Computed values

Within DFT-r2SCAN, a (11-22)-oriented zinc titanium nitride surface (P3m1) is found to have a surface energy of 1.67 J/m2.
Within MN12-SX, Mg4SSe2Te (P-4m2) is found to have a calculated smallest direct gap of 3.021 eV.
CoIr3La2P4 (P-4m2) was studied in DFT-r2SCAN, where its electrons per atom (filled shells, La 5d) equals 2.3, its band centre from the Fermi level (filled shells, La 5d) equals -3.21 eV, its electrons per atom (filled shells, La 4f) equals 0.2, its band centre from the Fermi level (filled shells, La 4f) equals -2.09 eV, its electrons per atom (filled shells, Co 3d) equals 7.9 and its band centre from the Fermi level (filled shells, Co 3d) equals -2.06 eV.
Within DFT-r2SCAN, AsCuTe (C2/m) is found to have a field gradient Vzz (Cu) of 4.13 ×10²¹ V/m², a field gradient's asymmetry (Cu) of 0.02, a quadrupole coupling size (Cu) of 22.0 MHz, a highest NQR line (Cu) of 11.0 MHz, a field gradient Vzz (As) of 10.4 ×10²¹ V/m² and a field gradient's asymmetry (As) of 0.17.
In2IrSr (Cmcm) was studied in DFT-r2SCAN, where its thermal pressure at 300 K (a) equals 2.5 MPa/K, its thermal pressure at 300 K (b) equals 2.1 MPa/K and its thermal pressure at 300 K (c) equals 2.6 MPa/K.
Within MACE-MPA-0 (machine-learned potential), Hf5Zn (P4/mmm) is found to have a lowest optical phonon at the zone centre (negative if imaginary) of 55.36 cm⁻¹.
Ir2NiPt (I-4m2) was studied in DFT-r2SCAN, where its electrons per atom (filled shells, Ni 3d) equals 8.8, its band centre from the Fermi level (filled shells, Ni 3d) equals -2.02 eV, its electrons per atom (filled shells, Ir 5d) equals 7.9, its band centre from the Fermi level (filled shells, Ir 5d) equals -3.67 eV, its electrons per atom (filled shells, Pt 5d) equals 8.8 and its band centre from the Fermi level (filled shells, Pt 5d) equals -4.34 eV.
Within DFT-HSE06, CuO2Y2 (I4/mmm) (at the lattice parameters of Y2AuO2) is found to have a lowest optical phonon at the zone centre (negative if imaginary) of 68.09 cm⁻¹.